Calculated properties

r²SCAN+D4 predicts that indium mononitride (+1.12% shear, axes [1-100] and [11-20]) has a strain energy Es of 0.341 meV per atom and a shear stress of 0.631 GPa. TM gives Mg2PN3 (space group Cmc21) (+2% biaxial strain in the (100) plane) a strain energy Es of 7.241 meV per atom and a mean in-plane stress (negative in compression) of 5.592 GPa. SevenNet-l3i5 (machine-learned potential) gives Ag1 Cu1 In2 Ni2 (space group P3m1, no. 156) (-1% (11-20) biaxial strain) a strain energy Es of 1.150 meV per atom and a mean in-plane stress (negative in compression) of -1.198 GPa. DFT (LDA) gives Cs2 Pb2 Se4 Sr1 (space group C2/m, no. 12) (-1.5% (001) biaxial strain) a strain energy Es of 2.414 meV per atom and a mean in-plane stress (negative in compression) of -0.792 GPa. PET-MAD-S 1.6 (machine-learned potential) predicts that C1 Ge6 Si3 (space group R3m, no. 160) (+2.4% (0001) biaxial strain) has a strain energy Es of 12.65 meV per atom and a mean in-plane stress (negative in compression) of 4.049 GPa. DFT-r2SCAN predicts that Ge5 Si3 (space group Cm, no. 8) (-2% (010) biaxial strain) has a strain energy Es of 10.70 meV per atom and a mean in-plane stress (negative in compression) of -4.050 GPa. DFT-PBEsol predicts that Cd5 Hg2 S1 Te6 (space group Cm, no. 8) (-2.4% (001) biaxial strain) has a strain energy Es of 6.619 meV per atom and a mean in-plane stress (negative in compression) of -1.317 GPa. SG4 gives In2Ga3As4Sb (space group R3m) (+2% biaxial strain in the (0001) plane, other dimensions held) a strain energy Es of 8.125 meV per atom and a mean in-plane stress (negative in compression) of 2.494 GPa. DFT (LDA) gives B1 gallium mononitride (-0.75% (110) biaxial strain) a strain energy Es of 2.029 meV per atom and a mean in-plane stress (negative in compression) of -4.405 GPa. DFT (LDA) predicts that Li3N (space group P6/mmm) (-1% biaxial strain in the (0001) plane) has a strain energy Es of 1.166 meV per atom and a mean in-plane stress (negative in compression) of -1.813 GPa. PET-MAD-S 1.6 (machine-learned potential) gives B8 baria (-3% (10-10) biaxial strain) a strain energy Es of 14.10 meV per atom and a mean in-plane stress (negative in compression) of -3.790 GPa. DFT-r2SCAN predicts that Li2CdSiTe4 (space group I-42m) (-2.25% uniaxial strain along [001], other dimensions held) has a strain energy Es of 2.073 meV per atom and a tension-positive uniaxial stress of -0.895 GPa. DFT-r2SCAN gives Al2 In1 P2 Sb1 (space group P3m1, no. 156) (+3.6% (0001) biaxial strain) a strain energy Es of 25.72 meV per atom and a mean in-plane stress (negative in compression) of 4.405 GPa. DFT-PBEsol gives Cd1 Pb1 S3 Sn1 (space group P3m1, no. 156) (biaxially strained by +1.5% in the (0001) plane, cell otherwise fixed) a strain energy Es of 4.780 meV per atom and a mean in-plane stress (negative in compression) of 2.151 GPa. DFT-r2SCAN predicts that GaAl3As4 (space group P-43m) (-1.5% biaxial strain in the (001) plane) has a strain energy Es of 4.060 meV per atom and a mean in-plane stress (negative in compression) of -1.906 GPa. rev-vdW-DF2 predicts that tellurium disulfide (space group C2, no. 5) (+2.4% (100) biaxial strain) (remark: doubtful: it relaxed to a cell whose proportions differ from the given one's by over 8%) has a strain energy Es of 4.365 meV per atom and a mean in-plane stress (negative in compression) of 1.166 GPa. DFT-r2SCAN predicts that Au1 La2 Li1 O2 Te2 (space group P-4m2, no. 115) (-0.75% (001) biaxial strain) has a strain energy Es of 0.950 meV per atom and a mean in-plane stress (negative in compression) of -0.939 GPa. PET-OMAD-S+D3(BJ) (machine-learned potential) predicts that YAuO2 (space group P63/mmc) (+3% uniaxial strain along [11-20]) has a strain energy Es of 5.965 meV per atom and a tension-positive uniaxial stress of 3.919 GPa. DFT-PBEsol gives rocksalt yttrium(III) nitride (+0.5% (001) biaxial strain) a strain energy Es of 0.860 meV per atom and a mean in-plane stress (negative in compression) of 1.899 GPa. BLYP predicts that Cd3 Mg2 S4 Se1 (space group Imm2, no. 44) (+0.75% (001) biaxial strain) has a strain energy Es of 0.334 meV per atom and a mean in-plane stress (negative in compression) of 0.356 GPa. DFT-PBEsol predicts that Cs1 K1 Li4 Rb2 Te4 (space group I4mm, no. 107) (+1.5% (001) biaxial strain) has a strain energy Es of 1.456 meV per atom and a mean in-plane stress (negative in compression) of 0.487 GPa. PET-OMAD-S (machine-learned potential) gives Ag1 Sn2 (space group Fm-3m, no. 225) (-1.6% (111) biaxial strain) a strain energy Es of -0.111 meV per atom and a mean in-plane stress (negative in compression) of -0.172 GPa. GFN1-xTB (tight binding) predicts that palladium (ε_[111] = +0.8%, uniaxial) has a strain energy Es of 0.124 meV per atom and a tension-positive uniaxial stress of 0.417 GPa. DFT (LDA) gives 1T-VSe2 (space group P-3m1) (-0.8% biaxial strain in the (0001) plane) (remark: doubtful) a strain energy Es of 1.375 meV per atom and a mean in-plane stress (negative in compression) of -1.437 GPa.